Simulation summary

Formula	Symmetry	System	Method	Remark	Metastable transition level above valence band (0/-1) [eV]
IGZO	P2/m, #10	magnesium-vacancy pair (MgZn–VZn), an ordered alloy	r2SCAN	the host may rearrange around Mg_Zn–v_Zn(0)	0.07